DFT results

Compound & Space group & Case & Functional & Result \\
\hline
LuPd4 & I4/m & - & optB88-vdW & mean density of states in a window of roughly ±0.2 eV centred on E$_F$ 0.428 states/eV per atom \\
ordered Hf$_{1.5}$Ti$_{0.5}$CSe & P3m1 & - & DFT-r2SCAN & titanium electric field gradient (V$_{zz}$) 0.88 ×10²¹ V/m²; EFG asymmetry parameter η at the Ti site 0.00; unsigned quadrupole coupling constant (QCC) of Ti 5.25 MHz; highest ν$_{NQR}$(Ti) 1.12 MHz \\
RhCa$_2$BaO$_5$(101) slab & Immm & - & DFT-r2SCAN & E$_{surf}$ 1.24 J m⁻² \\
LuHCl & R$\bar{3}$m & - & r²SCAN+rVV10 & V/N 16.8 Å³/atom \\
BeHCl & Cmc2$_1$ & - & r²SCAN+rVV10 & per-atom electron population of the occupied H(1s) states 1.1; H 1s-band center vs. VBM (occupied states) -2.60 eV; per-atom electron population of the occupied Cl(3p) states 5.3; Cl 3p-band center vs. VBM (occupied states) -2.00 eV \\
Pd$_2$Se$_3$ & - & 2D form & DFT-PBEsol & conduction band minimum below the vacuum level 4.32 eV \\
Ir$_6$Hf$_5$Mg & Immm & - & DFT-r2SCAN & N(E$_F$) including spin-orbit coupling 0.48 per eV per atom; cohesive energy E$_c$ including the spin-orbit interaction 6.79 eV atom⁻¹ \\
Al$_3$AgAs$_2$Se$_2$ & P$\bar{4}$m2 & neutral selenium vacancy defect, Se-rich & DFT-r2SCAN & defect formation energy (no ionic relaxation) 4.18 eV; variation of the total magnetic moment 0.0 Bohr magnetons \\
AgNiNpO6 & P-31c & - & r²SCAN+U & magnetization 0.008 T; spin polarization ratio at the Fermi level 12 % \\
TlThF5 & P21/c & - & DFT-r2SCAN & ΔE$_f$ -3.77 eV atom⁻¹ \\
ordered Sc$_{0.625}$Al$_{0.375}$N & P4mm & neutral scandium vacancy defect (site 3 of 4), 32-atom cell, from the pure elements & DFT-PBEsol & E$_{form}$ 9.26 eV \\
ordered Cs$_{1.5}$K$_{0.5}$HfO$_3$ & Ama2 & temperature: 300 & DFT-HSE06 & BTE-calculated κ$_{latt}$ in the direction of easiest heat flow at 300 K (DFT-HSE06) 1.23 W/m-K; average isotopically pure lattice thermal conductivity at 300 K (BTE, HSE06) 0.75 W/m-K; four-phonon scattering fraction for heat-carrying phonons at 300 K (BTE, HSE06) 21.0 %; phonon mean-free-path at a normalised accumulated thermal conductivity of 0.5 at 300 K (Peierls–Boltzmann equation, HSE06) 1.6 nm; lattice thermal conductivity along the a axis at 300 K from the Boltzmann transport equation with HSE06 1.23 W/m-K; bb component of the lattice thermal conductivity tensor at 300 K (BTE with HSE06 force constants) 0.47 W/m-K \\
SrPdZnSb2 & P4/nmm & - & DFT-r2SCAN & density of states at the Fermi energy 0.20 per eV per atom \\
C$_{24}$H$_{32}$CuN$_8$O$_4$S$_2$ & P$\bar{1}$ & - & r²SCAN+rVV10 & copper electric field gradient (V$_{zz}$) -11.3 ×10²¹ V/m²; EFG asymmetry parameter η at the Cu site 0.39; unsigned quadrupole coupling constant (QCC) of Cu 60.1 MHz; highest ν$_{NQR}$(Cu) 30.8 MHz; sulfur electric field gradient (V$_{zz}$) 21.3 ×10²¹ V/m²; EFG asymmetry parameter η at the S site 0.06 \\
AgCuInCl6 & C2 & - & DFT-r2SCAN & distance to the convex hull 29 meV per atom; atomisation energy per atom 2.87 eV atom⁻¹; ρ 3.96 g/cc \\
cuspidine (Ca$_4$Si$_2$O$_7$F$_2$) & - & manganese at the calcium position, site 4e at 0.03 0.08 0.32, in the growth that favours it most & r²SCAN with HSE06 band edges & formation energy (charge +2, Fermi level at VBM) -3.30 eV; formation energy (charge +1, Fermi level at VBM) -2.19 eV; formation energy (charge -1, Fermi level at VBM) 6.87 eV; formation energy (charge -2, Fermi level at VBM) 13.59 eV \\